Simulation summary

| Crystal | Space group | Functional | Result |
|---|---|---|---|
| orthorhombic Bi2 Cu1 K1 S4 | Cmc21, orthorhombic | r2SCAN+rVV10 | cell volume 773.8 Å³; number of formula units Z 4; volume per atom 24.18 Å³ |
| cubic As4 Ga3 In1 | P-43m, cubic | LDA | cell volume 190.6 Å³; number of formula units Z 1 |
| triclinic Al2 Ge5 O13 | P-1, triclinic | r2SCAN+rVV10 | cell volume 359.2 Å³; number of formula units Z 2 |
| rhombohedral Ga3 N1 O3 | R-3m, rhombohedral | r²SCAN | cell volume (hexagonal axes) 430.1 Å³; number of atoms in the cell 42 |
| TiCoGa5 | P4/mmm | GGA-PBE | cell volume (Z = 1) 108.2 Å³; volume per atom 15.46 Å³ |
| monoclinic lithium iridate (Li2IrO3) | C2/m, monoclinic | GGA-PBEsol | cell volume 305.4 Å³; number of atoms in the cell 24 |
| monoclinic Cs2 H5 Ru1 | C2/m, monoclinic | r²SCAN | cell volume (Z = 4) 607.7 Å³; volume per atom 18.99 Å³ |
| Ti3Pd12Cd | P4/mmm | r²SCAN | cell volume (16 atoms) 241.0 Å³; volume per atom 15.06 Å³ |
| trigonal ordered Hf0.5Ti0.5N | P-3m1, trigonal | MACE-MPA-0 (machine-learned potential) | cell volume (4 atoms) 43.98 Å³ |
| orthorhombic Cd5 Hg1 S1 Te5 | Pmm2, orthorhombic | GGA-PBEsol | cell volume (12 atoms) 386.9 Å³ |
| trigonal Co1 Ir2 Ni1 Si2 | P3m1, trigonal | GGA-PBEsol | cell volume 143.9 Å³; number of formula units Z 2; volume per atom 12.00 Å³ |
| CuAu-ordered Ga2SbAs | - | PET-OMAD-S (machine-learned potential) | cell volume 102.1 Å³; number of formula units Z 1; volume per atom 25.53 Å³ |
| Cs2NaCoAs2 | C2/m | r²SCAN | cell volume 730.1 Å³; number of atoms in the cell 24; volume per atom 30.42 Å³ |
| orthorhombic F2 N2 Pb1 Si1 | Cmmm, orthorhombic | GGA-PBEsol | cell volume 140.3 Å³; number of formula units Z 2 |
| cubic Ga1 Mg1 Ni2 | Fm-3m, cubic | GGA-PBEsol | cell volume (Z = 4) 199.1 Å³ |
| monoclinic F5 Mg1 V1 | C2/c, monoclinic | r2SCAN+U | cell volume (28 atoms) 343.8 Å³ |